Simulation summary

SrCoRhO6 (P1) by r²SCAN+U and HSE06 -> electronic permittivity 9.15, ionic permittivity 9.17, refractive index 3.02, birefringence 1.536, reflectance below the gap 0.253, electronic polarisability 20.4 Å³ per formula unit
PdBiLaS5 (Pca2_1) by r²SCAN+rVV10 -> magnetic moment 0.00 μB per atom
amorphous Si71Y29 oxynitride with 39% N by r2SCAN (remark: a learned potential made the glass) -> static dielectric constant 10.023
Be2ZnS3 (Cmc2_1) by r²SCAN+rVV10 -> density 3.13 g/cm³, energy above competing phases 12 meV/atom, cohesive energy 4.25 eV/atom